Calculated properties

r2SCAN gives TaPt7 (space group C2/m) a volume of the conventional unit cell (16 atoms) of 248.0 Å³.